First-principles data

TlGaSe2 (space group I-4m2)
functional: HSEsol
unit-cell volume: 202.8 Å³
number of formula units Z: 2

Pb3STe2 (space group Cmcm)
functional: PBEsol
conventional cell volume: 743.4 Å³
number of atoms in the cell: 24
volume per atom: 30.97 Å³